Within r2SCAN+U, triclinic K2CoSi3O8 (P1, #1) is found to have a total spin moment per formula unit of 3.00 μB.

Within r2SCAN, monoclinic Ti6Al2Ge4C3 (C2/c, #15) is found to have a total spin moment of 0.00 μB per formula unit.